formula  space group  functional  rms displacement along one axis at 298 K (Ag) [Å]  rms displacement along one axis at 298 K (Ga) [Å]  rms displacement along one axis at 298 K (Al) [Å]  rms displacement along one axis at 298 K (Se) [Å]
AlGa2Ag3Se6  I-4  DFT (r2SCAN)  0.181  0.114  0.112  0.123